Calculated properties

Q: What does DFT (r2SCAN) give for Ba₂Bi₂O₅ [No. 14] (for T = 300 K)?
A: The lattice thermal conductivity along the a axis is 1.4 W/mK, the b-axis lattice thermal conductivity is 1.3 W/mK and the κ_ph ∥ c is 1.4 W/mK.

Task: estimate the r2SCAN+U result for KNiGa₂(PO₄)₃·2H₂O [No. 15] (for T = 300 K).
Answer: κ_ph ∥ c 1.6 W/mK

Q: What does r2SCAN+rVV10 give for CoFeS₂ [No. 39] (for T = 300 K)?
A: The lattice thermal conductivity along the a axis is 12 W/mK, the b-axis lattice thermal conductivity is 12 W/mK and the κ_ph ∥ c is 2.5 W/mK.

Q: What does r2SCAN+U give for CrRhGeO₆ [No. 102] (for T = 600 K)?
A: The lattice thermal conductivity κ_L is 15 W/mK, the phonon thermal conductivity of the isotopically pure crystal is 15 W/mK, the lattice thermal conductivity of a polycrystal with 100 nm grains is 9.6 W/mK, the thermal diffusivity due to phonons is 3.8 mm²/s, the isochoric heat capacity Cv is 3.84 MJ/(m³ K) and the heat-capacity-weighted mean anharmonic linewidth relative to frequency (%) is 1.8.

Q: What does r2SCAN+rVV10 give for Pb2CdO2Br2 [C2/m] (at 600 K)?
A: The lattice thermal conductivity κ_L is 1.1 W/mK, the phonon thermal conductivity of the isotopically pure crystal is 1.1 W/mK, the lattice thermal conductivity of a polycrystal with 100 nm grains is 0.90 W/mK, the thermal diffusivity due to phonons is 0.60 mm²/s, the isochoric heat capacity Cv is 1.77 MJ/(m³ K) and the heat-capacity-weighted mean anharmonic linewidth relative to frequency (%) is 7.5.

Task: estimate the DFT (r2SCAN) result for CdSc2S4 [Fd-3m] (at 600 K).
Answer: lattice thermal conductivity κ_L 3.2 W/mK, phonon thermal conductivity of the isotopically pure crystal 3.2 W/mK, lattice thermal conductivity of a polycrystal with 100 nm grains 2.2 W/mK, thermal diffusivity due to phonons 1.8 mm²/s, isochoric heat capacity Cv 1.81 MJ/(m³ K) and heat-capacity-weighted mean anharmonic linewidth relative to frequency (%) 3.5

Task: estimate the DFT (r2SCAN) result for Ba2La3Si3O12F [P63/m] (at 600 K).
Answer: lattice thermal conductivity along the a axis 1.6 W/mK, b-axis lattice thermal conductivity 1.6 W/mK and κ_ph ∥ c 1.5 W/mK

Q: What does r2SCAN+U give for perovskite SmTiO₃ (for T = 600 K)?
A: The lattice thermal conductivity κ_L is 3.3 W/mK, the phonon thermal conductivity of the isotopically pure crystal is 3.3 W/mK, the lattice thermal conductivity of a polycrystal with 100 nm grains is 2.7 W/mK, the thermal diffusivity due to phonons is 1.0 mm²/s, the isochoric heat capacity Cv is 3.23 MJ/(m³ K) and the heat-capacity-weighted mean anharmonic linewidth relative to frequency (%) is 4.4.

Q: What does r2SCAN+rVV10 give for CuSeO3 [P21/c] (at 300 K)?
A: The lattice thermal conductivity κ_L is 4.4 W/mK, the phonon thermal conductivity of the isotopically pure crystal is 4.5 W/mK, the lattice thermal conductivity of a polycrystal with 100 nm grains is 3.2 W/mK, the thermal diffusivity due to phonons is 1.9 mm²/s, the isochoric heat capacity Cv is 2.38 MJ/(m³ K) and the heat-capacity-weighted mean anharmonic linewidth relative to frequency (%) is 2.4.

Task: estimate the r2SCAN+rVV10 result for BaMgSbF [P4/nmm] (at 300 K).
Answer: lattice thermal conductivity along the a axis 5.0 W/mK, b-axis lattice thermal conductivity 5.0 W/mK and κ_ph ∥ c 3.1 W/mK

Task: estimate the r2SCAN+rVV10 result for HoAgTe₂ [No. 113] (for T = 300 K).
Answer: lattice thermal conductivity along the a axis 1.2 W/mK, b-axis lattice thermal conductivity 1.2 W/mK and κ_ph ∥ c 1.2 W/mK

Task: estimate the DFT (r2SCAN) result for 21H-silicon carbide (for T = 600 K).
Answer: lattice thermal conductivity κ_L 150 W/mK, phonon thermal conductivity of the isotopically pure crystal 150 W/mK, lattice thermal conductivity of a polycrystal with 100 nm grains 61 W/mK, thermal diffusivity due to phonons 44 mm²/s, isochoric heat capacity Cv 3.33 MJ/(m³ K) and heat-capacity-weighted mean anharmonic linewidth relative to frequency (%) 0.38

Task: estimate the r2SCAN+rVV10 result for defect chalcopyrite CdAl₂Te₄ (for T = 600 K).
Answer: lattice thermal conductivity κ_L 1.7 W/mK, phonon thermal conductivity of the isotopically pure crystal 1.7 W/mK, lattice thermal conductivity of a polycrystal with 100 nm grains 1.2 W/mK, thermal diffusivity due to phonons 1.4 mm²/s, isochoric heat capacity Cv 1.26 MJ/(m³ K) and heat-capacity-weighted mean anharmonic linewidth relative to frequency (%) 2.2

Task: estimate the DFT (r2SCAN) result for diopside-type CaMgGe₂O₆ (for T = 300 K).
Answer: lattice thermal conductivity κ_L 5.7 W/mK, phonon thermal conductivity of the isotopically pure crystal 5.8 W/mK, lattice thermal conductivity of a polycrystal with 100 nm grains 4.2 W/mK, thermal diffusivity due to phonons 2.2 mm²/s, isochoric heat capacity Cv 2.56 MJ/(m³ K) and heat-capacity-weighted mean anharmonic linewidth relative to frequency (%) 1.7

Q: What does DFT (r2SCAN) give for SrCaLaSbO₆ [No. 7] (for T = 300 K)?
A: The lattice thermal conductivity along the a axis is 3.4 W/mK, the b-axis lattice thermal conductivity is 3.0 W/mK and the κ_ph ∥ c is 3.5 W/mK.

Task: estimate the r2SCAN+rVV10 result for RbLiSe [No. 129] (for T = 300 K).
Answer: lattice thermal conductivity κ_L 2.3 W/mK, phonon thermal conductivity of the isotopically pure crystal 2.4 W/mK, lattice thermal conductivity of a polycrystal with 100 nm grains 1.8 W/mK, thermal diffusivity due to phonons 1.6 mm²/s, isochoric heat capacity Cv 1.49 MJ/(m³ K) and heat-capacity-weighted mean anharmonic linewidth relative to frequency (%) 2.6